crystal, symmetry, system, functional, remark, result
Zn2C, P63/mmc, -, DFT-LDA, -, minimum optical phonon frequency ω_min at the Γ point (imaginary modes negative) -30.49 1/cm
AuAlS2, R-3m, -, r²SCAN, -, K/G 2.68; longitudinal sound velocity v_L 4.62 km s⁻¹; transverse sound velocity 2.31 km s⁻¹; average sound velocity 2.59 km s⁻¹; Debye temperature θ_D 287 K; lower limit of lattice thermal conductivity 0.71 W m⁻¹ K⁻¹
Lu2Ru2O7, Fd-3m, interstitial Li, r²SCAN, may include the filling of a band, Li–host binding energy for a single guest atom 0.88 eV; insertion voltage for a single Li atom 0.88 V
vanadium pentoxide, P21/c, "isolated sheet, 1L nanosheet", rVV10, -, energy of cleavage 0.37 J m-2
Sr2BiSbSe5, Cmc21, -, r2SCAN+rVV10, -, formation energy per atom -1.18 eV/atom
CoAuS2(01-15) slab, R-3m, terminated by a half-occupied layer of Au over S, r²SCAN, -, E_surf 0.91 J m-2
Co2Ir2CuRu2, Pm, -, GGA-PBEsol, -, magnetic moment per atom 0.46 μ_B/atom
chalcopyrite CaGeN2 (001) deposited on cubic BaO (100), -, -, r2SCAN+rVV10, -, work of separation W_sep 1.68 J m-2; minimum distance across the interface d_min 1.90 angstrom; interface dipole potential step ΔV 2.22 eV